Simulation summary

r2SCAN+U predicts that monoclinic PuCeNa2Br8 in P2/m has a volume per atom of 34.6 Å3/atom. r2SCAN+rVV10 gives orthorhombic In2S3 in Cmc21 (600 K) a frequency ω at which the normalized cumulative κ_L reaches 50% of 34 cm⁻¹ and a frequency ω at which the normalized cumulative κ_L reaches 90% of 91 cm⁻¹. rVV10 gives TiPtS2Se2 in P-3m1 (on the lattice of HfPtS2Se2) a mean density of states in a window of roughly ±0.2 eV centred on E_F of 0.397 states/eV per atom. rev-vdW-DF2 predicts that trigonal Pt2Zr2Se5Te3 in P3m1 (-1.2% isotropic strain within the (0001) plane) has a calculated band gap of 0.00 eV. optB88-vdW predicts that the neutral Sc_Pd defect in tetragonal Pd2TiSc in P4/mmm (32-atom supercell, elemental reference states) (remark: doubtful: it includes the strain energy of another functional's geometry) has an energy of formation of 1.78 eV. r2SCAN+U predicts that orthorhombic Ru2CoO6 in Cmmm has a number of 3d electrons per cobalt atom in filled states of 7.0, a cobalt 3d band centre (filled states only, Fermi level at zero) of -4.31 eV, a number of 4d electrons per ruthenium atom in filled states of 5.7, a ruthenium 4d band centre (filled states only, Fermi level at zero) of -4.24 eV, a number of 2p electrons per oxygen atom in filled states of 4.9 and an oxygen 2p band centre (filled states only, Fermi level at zero) of -4.26 eV. DFT (r2SCAN) gives triclinic Cr2Na2O7 in P-1 a r²SCAN energy gap without spin-orbit interaction of 2.82 eV. DFT (r2SCAN) gives a (110) slab of Cu (a half-occupied layer of Cu termination above Cu) a surface energy γ of 1.86 J/m2. Experimentally, Cu (Fm-3m) has a mean surface energy of 1.67 J/m². r2SCAN+rVV10 predicts that orthorhombic YLaSe3 in Pmmn has a mean atoms-in-molecules (AIM) basin volume for La of 22.3 Å^3, a mean atoms-in-molecules (AIM) basin volume for Y of 14.9 Å^3 and a mean atoms-in-molecules (AIM) basin volume for Se of 32.3 Å^3. vdW-DF2 predicts that the neutral V_Cu defect in cubic Cu6YO8Cl in Fm-3m (32-atom supercell, elemental reference states) (remark: doubtful: it includes the strain energy of another functional's geometry) has an energy of formation of 2.96 eV. r2SCAN+rVV10 predicts that tetragonal WCu2Te4 in P-42m has a vibrational Helmholtz free energy at 50 K of 23 meV/atom, a vibrational Helmholtz free energy at 100 K of 16 meV/atom, a vibrational Helmholtz free energy at 200 K of -10 meV/atom, a vibrational Helmholtz free energy at 298 K of -47 meV/atom, a vibrational Helmholtz free energy at 600 K of -206 meV/atom and a vibrational Helmholtz free energy at 1000 K of -477 meV/atom. DFT (r2SCAN) predicts that monoclinic AlCuPt in C2/m has a calculated energy gap including spin-orbit interaction of 0.00 eV. r2SCAN with HSE06 band edges predicts that the Mo_La defect in triclinic Mo4La3O16F in P-1 (2i site at (0.28, 0.66, 0.11), under the growth conditions most favorable for the defect) has a defect formation energy at mid-gap of 2.06 eV. r2SCAN+rVV10 predicts that orthorhombic LiHF in Fmmm has a number of 1s electrons per hydrogen atom in filled states of 1.0, a DOS-weighted average of E − E_VBM over occupied H 1s states of -3.25 eV, a number of 2p electrons per fluorine atom in filled states of 5.8 and a DOS-weighted average of E − E_VBM over occupied F 2p states of -1.02 eV. DFT (r2SCAN) gives a (11-28) slab of hexagonal ZnYGe in P63/mmc a surface energy γ of 1.30 J/m2. DFT (r2SCAN) gives tetragonal In2Zn2Sc3Lu in I4mm a volume per atom of 20.9 Å3/atom. DFT (r2SCAN) predicts that orthorhombic RuVAs in Pnma has a Weiss constant θ of -309 K. hybrid DFT (HSE06) gives tetragonal CrSrO3 in P4/mbm a size of the largest magnetic moment inside any chromium atomic sphere of 1.64 μB. As measured, CrSrO3 (tetragonal perovskite, P4/mmm) has an ordered moment of 0.8 μB (for Cr, minority tetragonal phase). r2SCAN+U predicts that Na2UO2(BO3) in Cmcm has an electron DOS effective mass of 11 m_0, a 300 K effective density of conduction-band states N_C of 9.3e+20 cm^-3, an energy of the next same-spin conduction band above the lowest conduction band of 0.17 eV, a density of states effective mass of holes of 43 m_0, a VB effective density of states at 300 K of 7e+21 cm^-3 and a splitting between the top valence band and the next same-spin band of 1.42 eV. DFT (r2SCAN) predicts that CaTa2Rh3 in P4/mmm has a 400–700 nm absorption cross section per volume of a sphere in water in the small-particle limit of 13 μm²/μm³ and a 700–1350 nm absorption cross section per volume of a sphere in water in the small-particle limit of 5.7 μm²/μm³. DFT-PBEsol predicts that monoclinic VAg2PO6 in C2/m (+2% isotropic strain within the (010) plane) has an elastic strain energy of 3.111 meV/atom and a ⟨σ_∥⟩ (tension positive) of 1.920 GPa. DFT (r2SCAN) gives monoclinic Ti2La2O5Se2 in C2/m (300 K) a frequency below which phonons contribute 50% of κ_L in 100 nm grains of 78 cm⁻¹ and a frequency below which phonons contribute 90% of κ_L in 100 nm grains of 286 cm⁻¹. r2SCAN+U and HSE06 predicts that monoclinic V4MgO8 in Pm (remark: signs depend on the cell's orientation) has a piezoelectric polarisation per unit strain, e11 of 0.06 C m⁻², a piezoelectric polarisation per unit strain, e12 of -0.50 C m⁻², a piezoelectric polarisation per unit strain, e13 of 0.15 C m⁻², a piezoelectric polarisation per unit strain, e15 of -0.02 C m⁻², a piezoelectric polarisation per unit strain, e24 of -0.13 C m⁻² and a piezoelectric polarisation per unit strain, e26 of -0.98 C m⁻². DFT (r2SCAN) gives CdMnSnS4 in Imma a formation energy of -0.74 eV per atom. r2SCAN with spin–orbit coupling predicts that CuZrTiSe4 in Imma has a Zr orbital magnetic moment (spin quantization axis along b) of -0.002 μB and a Ti orbital magnetic moment (spin quantization axis along b) of -0.014 μB. r2SCAN+rVV10 gives tetragonal MgFr3H5 in I4/mcm a ΔE_hull of 0.0 meV/atom, a density of 5.17 g/cm^3 and an E_form (SOC) of -0.303 eV per atom. hybrid DFT (HSE06) gives monoclinic Co4LuBaO7 in Cc a calculated minimum direct band gap of 2.10 eV. PET-MAD-S 1.6 (machine-learned potential) gives rhombohedral Zn3Hg2SSe4 in R3m a min. optical phonon freq. at Γ (imag. as negative) of 19.14 cm⁻¹. r2SCAN+rVV10 gives a (100) slab of monoclinic Ta2O13Se4 in Pc a surface energy γ of 0.68 J/m2. hybrid DFT (HSE06) gives orthorhombic ScAsO4 in Cmcm a calculated band gap of 5.01 eV. DFT (r2SCAN) predicts that orthorhombic Cu5Pt2Ge in Pbam has a bulk modulus B of 182 GPa. r2SCAN+rVV10 and r2SCAN gives tetragonal Bi2OSe2 in P4/nmm a band center of the strongest IR absorption of 81 cm⁻¹, an intensity of the strongest IR band of 1850 km/mol, a sum of IR intensities of 5454 km/mol and a frequency of the highest polar LO mode of 480 cm⁻¹.